Within r²SCAN with HSE06 band edges, Lu_i in BaLu2O4 (barium lutetium oxide) (space group Pnma) (in the growth that favours it most) (remark: further charges may be stable) is found to have a defect formation energy at the valence band maximum (q = +3) of -5.34 eV.

Within BSE on r²SCAN, carbon dioxide (space group R-3m) is found to have a X-ray linear dichroism (XLD) at the carbon K edge of 26.30 Mb and an E_CBM − E_peak for the first C K-edge XANES peak (BSE) of 7.7 eV.

Within r²SCAN, ordered Sr0.75Ca0.25O (space group Cmmm) is found to have a D_calc of 4.66 g/cm^3, a signed distance to the hull of all other phases (positive above) of 27 meV atom⁻¹ and an energy of cohesion of 5.36 eV/atom.

Within r²SCAN, Zr2ZnSb3 (zirconium zinc antimonide) (space group P-4m2) is found to have a CIELAB lightness L* of 71, a CIE 1976 a* coordinate of 2, a CIELAB b* (+ yellow, − blue) of -5 and a chroma in the CIE L*a*b* colour space of 5.

Within r²SCAN with spin–orbit coupling, conduction electrons in SmBi2O4I (space group P4/mmm) is found to have a S (300 K, doping 1e+18 cm⁻³) of -332 μV K⁻¹, a S (300 K, doping 1e+19 cm⁻³) of -151 μV K⁻¹ and a S (300 K, doping 1e+20 cm⁻³) of -42 μV K⁻¹.

Within r²SCAN+U, Ga-1212 Sr2EuCu2GaO7 is found to have an average QTAIM atomic volume of Sr of 16.4 Å³, an average QTAIM atomic volume of Eu of 14.2 Å³, an average QTAIM atomic volume of Cu of 9.8 Å³, an average QTAIM atomic volume of Ga of 9.6 Å³ and an average QTAIM atomic volume of O of 13.5 Å³.

Within r²SCAN+rVV10, C16H20Cu2MgN2O22 (space group P-1) is found to have a formation energy per atom of -0.79 eV/atom.

Within r²SCAN with HSE06 band edges, V_Ag in AgBi3O2(PO4)2 (space group P1) (remark: further charges may be stable) is found to have an unpaired electron count at charge 0 of 1 and an unpaired electron count at charge -1 of 0.00.

ScIr3Si7 (scandium iridium silicide) (space group R-3c) was studied in HSE, where its computed band-gap energy (incl. SOC) equals 0.00 eV.

Within GGA-PBEsol, InGaAl2P2Sb2 (space group P2) is found to have a speed of sound (longitudinal, polycrystalline) of 4.906 km s⁻¹, a polycrystalline transverse sound velocity of 2.720 km s⁻¹ and an elastic Debye temperature θD of 306.0 K.

Interstitial H in Bi2Ti4O11 (space group C2/c) (in the growth that favours it most) was studied in r²SCAN with HSE06 band edges, where its defect formation energy at the valence band maximum (q = +1) equals -1.69 eV and its defect formation energy at the valence band maximum (q = -1) equals 5.04 eV.

NbS2/monolayer GeSe was studied in r²SCAN+rVV10, where its ideal work of separation (unrelaxed) equals 0.441 J/m2, its interfacial spacing equals 3.04 Å, its WF of the contact equals 6.28 eV and its E_vac(with sheet) − E_vac(without sheet) equals -1.05 eV.